magnesium gallium nitride Mg6Ga2N [Fm-3m] by r²SCAN+D3(BJ) -> volume of the unit cell 613.4 Å³, number of atoms in the cell 36, volume per atom 17.04 Å³
Nb3TaAsP3 [Cm] by r2SCAN -> volume of the unit cell (16 atoms) 260.6 Å³
LuSbI6 [C2] by rVV10 -> conventional cell volume (16 atoms) 663.7 Å³
Sn3GeSe4 [Cm] by LDA -> unit cell volume 398.0 Å³, number of formula units Z 2